{"formula": "CsNi16Al10Te2", "sg": "P4/mmm, no. 123", "xc": "PBEsol", "unit-cell volume (29 atoms) [Å³]": 400.5}
{"formula": "NiAs-type barium monoxide", "xc": "PBEsol", "unit-cell volume [Å³]": 79.44, "number of formula units Z": 2}
{"formula": "TiV2W", "sg": "Immm", "xc": "PBEsol", "unit-cell volume (Z = 2) [Å³]": 115.6}
{"formula": "CaNiO3", "sg": "I4/mcm, no. 140", "xc": "r2SCAN+U", "unit-cell volume [Å³]": 208.0, "number of atoms in the cell": 20}
{"formula": "ScPdZnSn", "sg": "F-43m", "xc": "HSE12s+SOC", "unit-cell volume (Z = 4) [Å³]": 286.5}
{"formula": "TaVO5", "sg": "Pmn2_1, no. 31", "xc": "PBE", "unit-cell volume [Å³]": 186.6, "number of atoms in the cell": 14}
{"formula": "Fr2MnI2Cl4", "sg": "I4/mmm, no. 139", "xc": "PBEsol", "unit-cell volume [Å³]": 582.0, "number of atoms in the cell": 18}
{"formula": "Ge6H22N2O6P2", "sg": "P21/c", "xc": "MACE-MPA-0+D3(BJ) (machine-learned potential)", "unit-cell volume (Z = 2) [Å³]": 936.2}
{"formula": "Sn5S3SeTe", "sg": "R3m, no. 160", "xc": "PBEsol", "unit-cell volume (hexagonal axes) [Å³]": 766.3, "number of formula units Z": 3, "volume per atom [Å³]": 25.54}
{"formula": "KNi4Sb2", "sg": "R-3m, no. 166", "xc": "r2SCAN", "unit-cell volume (hexagonal axes, Z = 3) [Å³]": 399.8}
{"formula": "LaNiAu2", "sg": "Cmcm, no. 63", "xc": "PET-OMat-S (machine-learned potential)", "unit-cell volume (16 atoms) [Å³]": 320.2}
{"formula": "Al3Ga2N3As2", "sg": "C2, no. 5", "xc": "MS-PBEl", "unit-cell volume (Z = 2) [Å³]": 299.7}
{"formula": "Ba2Tl2O5", "sg": "Ima2, no. 46", "xc": "PBEsol", "unit-cell volume (Z = 4) [Å³]": 646.5}
{"formula": "CsCl-type cesium hydride", "sg": "Pm-3m, no. 221", "xc": "PET-OMAD-S (machine-learned potential)", "unit-cell volume [Å³]": 51.97, "number of atoms in the cell": 2}
{"formula": "Fe3Pt", "sg": "P4/mbm", "xc": "r2SCAN", "unit-cell volume [Å³]": 105.0, "number of atoms in the cell": 8, "volume per atom [Å³]": 13.12}
{"formula": "Ga3PAs2", "sg": "Cc", "xc": "MACE-MPA-0 (machine-learned potential)", "unit-cell volume [Å³]": 543.2, "number of formula units Z": 4}
{"formula": "YAlCO", "sg": "P6_3mc, no. 186", "xc": "r2SCAN+rVV10", "unit-cell volume (8 atoms) [Å³]": 106.5}
{"formula": "UHg2", "sg": "P6/mmm, no. 191", "xc": "SevenNet-l3i5 (machine-learned potential)", "unit-cell volume [Å³]": 70.58, "number of formula units Z": 1}
{"formula": "BeSiB", "sg": "F-43m", "xc": "AM05", "unit-cell volume [Å³]": 116.1, "number of atoms in the cell": 12}
{"formula": "Ti2CoIrGe2", "sg": "Pmc2_1, no. 26", "xc": "PET-OMat-S (machine-learned potential)", "unit-cell volume [Å³]": 176.3, "number of formula units Z": 2, "volume per atom [Å³]": 14.69}
{"formula": "Nb2Fe", "sg": "I4/mcm, no. 140", "xc": "MACE-MPA-0 (machine-learned potential)", "unit-cell volume (Z = 4) [Å³]": 189.6, "volume per atom [Å³]": 15.80}
{"formula": "InBSBr4", "sg": "F-43m, no. 216", "xc": "PBE", "unit-cell volume [Å³]": 914.2, "number of formula units Z": 4, "volume per atom [Å³]": 32.65}
{"formula": "GeBi2S2Te2", "sg": "Pmm2, no. 25", "xc": "PET-OMat-S (machine-learned potential)", "unit-cell volume [Å³]": 452.1, "number of formula units Z": 2}
{"formula": "TiNb3C4", "sg": "Pmm2, no. 25", "xc": "vdW-DF3-opt1", "unit-cell volume [Å³]": 93.85, "number of formula units Z": 1, "volume per atom [Å³]": 11.73}